crystal, functional, remark, result
I41md NbP(103) on C2/c Ta2O5(110), r2SCAN+rVV10, this method failed a lab check: work of separation, work per unit area to separate the interface into two free surfaces 0.98 J m-2
cubic Fe (100)/cubic HoNiSb (100) interface, r2SCAN+rVV10, this method failed a lab check: work of separation, work per unit area to separate the interface into two free surfaces 2.63 J m-2
cubic HfIr3 (111)/orthorhombic BeSiN2 (100) interface, r2SCAN+rVV10, this method failed a lab check: work of separation, work per unit area to separate the interface into two free surfaces 3.57 J m-2
cubic FeNi3 (100)/monoclinic InNbO4 (010) interface, r2SCAN+rVV10, this method failed a lab check: work of separation, work per unit area to separate the interface into two free surfaces 2.12 J m-2
rhombohedral SrNiF6 (11-20)/hexagonal WSe2 (0001) interface, r2SCAN+rVV10, -, work per unit area to separate the interface into two free surfaces 0.394 J m-2; shortest film–substrate distance 2.80 Å; interface dipole potential 2.42 eV
tetragonal TiAl (110)/TaN (10-10) (P-6m2) interface, r2SCAN+rVV10, -, work per unit area to separate the interface into two free surfaces 3.66 J m-2; shortest film–substrate distance 1.91 Å; contact potential difference Φ(TiAl) − Φ(TaN) -1.36 eV
cubic Al (100)/tetragonal Ca2ZnN2 (001) interface, r2SCAN+rVV10, this method failed a lab check: work of separation, work per unit area to separate the interface into two free surfaces 1.15 J m-2
cubic Al (110)/orthorhombic Sc2Te3 (001) interface, r2SCAN+rVV10, this method failed a lab check: work of separation, work per unit area to separate the interface into two free surfaces 0.65 J m-2
Pbcn FeAl3Si2(110) on Fd-3m ScNi2(111), r2SCAN+rVV10, -, work per unit area to separate the interface into two free surfaces 4.06 J m-2; shortest film–substrate distance 2.21 Å; contact potential difference Φ(FeAl3Si2) − Φ(ScNi2) -0.07 eV
hexagonal Si3N4 (10-10)/trigonal BaMg2Sb2 (10-11) interface, r2SCAN+rVV10, -, work per unit area to separate the interface into two free surfaces 1.65 J m-2; shortest film–substrate distance 2.03 Å; interface dipole potential 1.33 eV
tetragonal GeO2 (100)/hexagonal SrCuAs (10-10) interface, r2SCAN+rVV10, -, work per unit area to separate the interface into two free surfaces 0.571 J m-2; shortest film–substrate distance 1.98 Å; interface dipole potential 1.48 eV
P-3m1 Ta2C(01-11) on Fm-3m MgO(100), r2SCAN+rVV10, this method failed a lab check: work of separation, work per unit area to separate the interface into two free surfaces 1.24 J m-2
cubic TiIr3 (110)/orthorhombic MgB7 (001) interface, r2SCAN+rVV10, this method failed a lab check: work of separation, work per unit area to separate the interface into two free surfaces 3.93 J m-2
P42/mnm MnF2(100) on I4/mmm K2MgH4(001), r2SCAN+rVV10, -, work per unit area to separate the interface into two free surfaces 0.41 J m-2; shortest film–substrate distance 1.79 Å; interface dipole potential 1.74 eV
cubic Cu (100)/cubic NaCl (100) interface, r2SCAN+rVV10, this method failed a lab check: work of separation, work per unit area to separate the interface into two free surfaces 0.432 J m-2
monoclinic La2SiO5 (100)/rhombohedral RbHoSe2 (10-14) interface, r2SCAN+rVV10, -, work per unit area to separate the interface into two free surfaces 0.778 J m-2; shortest film–substrate distance 2.13 Å; interface dipole potential -0.767 eV
rutile-structured SnO2 (110)/Au (111) interface, r2SCAN+rVV10, this method failed a lab check: a work of adhesion's change between two substrates, reversible work per unit area to separate the interface into two free surfaces 1.07 J m-2; W_adh (upper limit 2 × metal surface energy) 1.07 J m-2; Young–Dupré contact angle 97 degrees
cubic GaSb (110)/orthorhombic BiInO3 (010) interface, r2SCAN+rVV10, -, work per unit area to separate the interface into two free surfaces 1.15 J m-2; shortest film–substrate distance 1.89 Å; interface dipole potential 0.454 eV
tetragonal La2O2Te (101)/cubic SrF2 (111) interface, r2SCAN+rVV10, -, work per unit area to separate the interface into two free surfaces 0.480 J m-2; shortest film–substrate distance 2.60 Å; interface dipole potential -0.305 eV
rock salt-structured CaO (001)/RuAl (110) interface, r2SCAN+rVV10, this method failed a lab check: a work of adhesion's change between two substrates, reversible work per unit area to separate the interface into two free surfaces 1.18 J m-2; W_adh (upper limit 2 × metal surface energy) 1.18 J m-2; Young–Dupré contact angle 124 degrees
hexagonal NbN (10-10)/hexagonal VP (10-10) interface, r2SCAN+rVV10, -, work per unit area to separate the interface into two free surfaces 1.83 J m-2; shortest film–substrate distance 1.70 Å; contact potential difference Φ(NbN) − Φ(VP) 0.624 eV
cubic Li2S (110)/orthorhombic NdScO3 (100) interface, r2SCAN+rVV10, -, work per unit area to separate the interface into two free surfaces 1.34 J m-2; shortest film–substrate distance 1.95 Å; interface dipole potential 0.0714 eV
cubic BeS (110)/orthorhombic Sr3SiO (100) interface, r2SCAN+rVV10, -, work per unit area to separate the interface into two free surfaces 0.689 J m-2; shortest film–substrate distance 2.03 Å; interface dipole potential 1.70 eV
cubic NdMg2 (110)/cubic Gd3Ga5O12 (110) interface, r2SCAN+rVV10, this method failed a lab check: work of separation, work per unit area to separate the interface into two free surfaces 2.76 J m-2
hexagonal YSF (0001)/hexagonal WS2 (0001) interface, r2SCAN+rVV10, -, work per unit area to separate the interface into two free surfaces 0.274 J m-2; shortest film–substrate distance 2.86 Å; interface dipole potential 0.831 eV
K-terminated cubic perovskite-structured KMgF3 (001)/Zr (0001) interface, r2SCAN+rVV10, this method failed a lab check: a work of adhesion's change between two substrates, reversible work per unit area to separate the interface into two free surfaces 0.560 J m-2; W_adh (upper limit 2 × metal surface energy) 0.564 J m-2; Young–Dupré contact angle 135 degrees
cubic LaRu2 (110)/cubic PrMg (110) interface, r2SCAN+rVV10, -, work per unit area to separate the interface into two free surfaces 2.88 J m-2; shortest film–substrate distance 2.52 Å; contact potential difference Φ(LaRu2) − Φ(PrMg) 0.0742 eV
cubic BaTe (100)/trigonal Sm2O2S (0001) interface, r2SCAN+rVV10, -, work per unit area to separate the interface into two free surfaces 0.51 J m-2; shortest film–substrate distance 2.76 Å; interface dipole potential 0.09 eV
"rhombohedral Sb (01-15)/orthorhombic Ru2Si (001) interface, fit 3", r2SCAN+rVV10, -, work per unit area to separate the interface into two free surfaces 2.03 J m-2; shortest film–substrate distance 2.54 Å; contact potential difference Φ(Sb) − Φ(Ru2Si) -0.539 eV
Pnma Ir3Si4(100) on Pm-3m TlBr(100), r2SCAN+rVV10, this method failed a lab check: work of separation, work per unit area to separate the interface into two free surfaces 0.77 J m-2
"cubic GaP (111)A/cubic GaAs (111)B interface, fit 4", r2SCAN+rVV10, -, work per unit area to separate the interface into two free surfaces 2.66 J m-2; shortest film–substrate distance 2.39 Å; interface dipole potential -0.343 eV
lithiophosphate-structured Li3PO4 (110)/Co (0001) interface, r2SCAN+rVV10, this method failed a lab check: a work of adhesion's change between two substrates, reversible work per unit area to separate the interface into two free surfaces 0.650 J m-2; W_adh (upper limit 2 × metal surface energy) 0.651 J m-2; Young–Dupré contact angle 138 degrees